DFT results

[r²SCAN] MgCo2Ge (#225): electronic density of states at the Fermi level N(EF) = 0.21 per eV per atom
[r2SCAN+U+rVV10] Cu2BCl6 (#72): electronic density of states at the Fermi level N(EF) = 0.12 per eV per atom
[r²SCAN] ZrRh3Ge2 (#194): electronic density of states at the Fermi level N(EF) = 0.29 per eV per atom
[r²SCAN] Hf3Cr2Ga6 (#59): electronic density of states at the Fermi level N(EF) = 0.49 per eV per atom